Within r2SCAN, the (11-20) surface plane of TaZn2 intermetallic in No. 194 (terminated by Zn over Ta2Zn2) is found to have an E_surf of 2.1 J m-2.

Within r2SCAN, potassium technetium oxide (K4TcO5) in No. 79 is found to have a μ_0M_s of 0.067 T.

Within HSE06, mercury manganese sulfide (HgMn2S3) in No. 156 is found to have a computed smallest valence-to-conduction band separation at the same k-point of 1.58 eV.

Within r2SCAN, KCuF2 in I-42d (remark: without LO-TO splitting) is found to have a maximum zone-center phonon frequency (no LO-TO splitting) of 369 cm⁻¹.

SrSn3S4 in Pm was studied in r2SCAN+rVV10 and r2SCAN, where its phonon frequency ω of the mode with the highest Raman intensity equals 177 cm⁻¹, its area fraction of the most intense Raman line in per cent equals 31, its Raman scattering efficiency of the most intense mode equals 22000 ×10⁻⁹ per cm per sr, its Raman scattering efficiency integrated over the whole spectrum equals 70000 ×10⁻⁹ per cm per sr and its mean ε∞ equals 10.96.

In2Al3GaAs4P2 in Cm (at 3 GPa) was studied in r2SCAN, where its lowest Γ-point phonon frequency excluding acoustic modes (imaginary reported as negative) equals 36.76 cm⁻¹.

A neutral vacant As site (Va_As) in AsCdPSi in No. 24 (arsenic chemical potential at its upper limit) was studied in r2SCAN, where its formation energy of the unrelaxed defect equals 3.27 eV and its total moment difference (final − initial) equals 1 μ_B.

Within r2SCAN, a neutral Ta-on-Hf antisite (site 2 of 2) in Hf3Ta2NbC6 in P-3m1 (36-atom cell, from the pure elements) is found to have a ΔEf of 0.9 eV.

Within PBEsol, rubidium barium cadmium sulfide (Rb2BaCd2S4) in No. 12 (constrained to the Cs2BaCd2S4 lattice) is found to have a computed smallest valence-to-conduction band gap at the same k-point of 1.666 eV.

MgCaAuAg intermetallic in No. 216 was studied in HISS, where its C44 equals 11.97 GPa, its polycrystalline Poisson's ratio ν (Hill average) equals 0.387, its speed of sound (longitudinal, polycrystalline) equals 3.177 km s⁻¹, its speed of sound (shear waves, polycrystal) equals 1.365 km s⁻¹ and its elastic Debye temperature θD equals 164.6 K.

silver hafnium sulfide (Ag3Hf3S8) in No. 166 was studied in r2SCAN, where its unscreened plasma energy of the conduction electrons equals 1.66 eV, its lowest unscreened intraband plasma energy over electric-field directions equals 1.50 eV, its energy of the lowest plasmon mode equals 0.83 eV, its photon-energy span of the clear window above the plasmon equals 0.00 eV, its solar absorptance αs (opaque) equals 73 % and its T_lum (film thickness 10 nm) equals 61 %.

Ni2GaZn in P63/mmc was studied in MACE-MPA-0 (machine-learned potential), where its Hill shear modulus equals 45.41 GPa, its Young's modulus E in the Hill approximation equals 121.4 GPa, its C11 equals 211.9 GPa, its C12 equals 109.4 GPa, its C13 equals 66.65 GPa and its C33 equals 209.3 GPa.

Within r2SCAN+rVV10, Im-3m Li(110) on P6/mmm La10Si8O3(10-10) is found to have a work of separation (WoS) of 1.32 J m-2, a shortest film–substrate distance of 2.63 Å and a contact potential difference Φ(Li) − Φ(La10Si8O3) of 0.279 eV.

Within r2SCAN, CrPd14Sn in P4/mmm is found to have a mean atoms-in-molecules (AIM) basin volume for Cr of 10.8 Å3, a mean atoms-in-molecules (AIM) basin volume for Pd of 15.5 Å3 and a mean atoms-in-molecules (AIM) basin volume for Sn of 14.6 Å3.

Interstitial O in monoclinic ZrO2 in P21/c (in the growth that favours it most) was studied in r2SCAN with HSE06 band edges, where its formation energy (charge +2, Fermi level at VBM) equals 0.80 eV, its formation energy (charge +1, Fermi level at VBM) equals 1.63 eV, its formation energy (charge -1, Fermi level at VBM) equals 5.27 eV and its formation energy (charge -2, Fermi level at VBM) equals 7.29 eV.

InSe(0001) [P-6m2] with a CsCl-type PrHg(111) overlayer was studied in r2SCAN+rVV10 with HSE06 band edges (remark: this method failed a lab check: a barrier's change between two metals on one substrate; 4f levels left out), where its Schottky barrier height for electrons equals 0.84 eV and its Schottky barrier height for holes equals 0.27 eV.

Within HSE06, ZrNb2W in P4/mmm is found to have a DOS near EF (about ±0.2 eV) of 1.051 states/eV per atom and an average vF of 4.766 10⁵ m/s.

Within r2SCAN+rVV10, barium magnesium bismuth antimonide (BaMgBiSb) in No. 139 is found to have a Fermi-level DOS projected onto Ba 5d orbitals (per eV per Ba atom) of 0.25, a Fermi-level DOS projected onto Bi 6s orbitals (per eV per Bi atom) of 0.00, a Fermi-level DOS projected onto Bi 6p orbitals (per eV per Bi atom) of 0.019, a Fermi-level DOS projected onto Sb 5s orbitals (per eV per Sb atom) of 0.011 and a Fermi-level DOS projected onto Sb 5p orbitals (per eV per Sb atom) of 0.42.

Within r2SCAN, BaMgTaN3 in Cmcm is found to have a volume per atom of 15 Å^3/atom.

Within r2SCAN+rVV10 with HSE06 band edges, antifluorite Li2O(111) with a tetragonal MoSi2(001) overlayer, lattice match 2 (remark: this method failed a lab check: a barrier's change between two metals on one substrate) is found to have a Schottky barrier height for electrons of 4.41 eV and a Schottky barrier height for holes of 2.26 eV.

Within r2SCAN+rVV10, AlTe in P63/mmc (remark: without LO-TO splitting) is found to have a maximum zone-center phonon frequency (no LO-TO splitting) of 438 cm⁻¹.

titanium oxide (Ti10O13) in No. 12 was studied in r2SCAN+U, where its plasma energy ħω_p equals 2.06 eV, its root mean square (RMS) electron velocity on the Fermi surface equals 4.55 ×10⁵ m/s, its bulk resistivity × electron mean free path equals 54.2 ×10⁻¹⁶ Ω m², its minimum plasma energy ħω_p equals 0.06 eV, its max. plasma freq. equals 3.31 eV and its best-axis ρλ equals 22.3 ×10⁻¹⁶ Ω m².

Within r2SCAN, La2Pd4Sn3Bi intermetallic in No. 115 is found to have a worst-axis ρ0λ of 28.9 ×10⁻¹⁶ Ω m².

ScSnTe3 in P21/m was studied in r2SCAN+rVV10, where its unscreened plasma energy of the conduction electrons equals 1.78 eV, its lowest unscreened intraband plasma energy over electric-field directions equals 1.07 eV, its energy of the lowest plasmon mode equals 16.17 eV, its solar absorptance αs (opaque) equals 58 %, its T_lum (film thickness 10 nm) equals 30 % and its width of the hyperbolic frequency range equals 0.02 eV.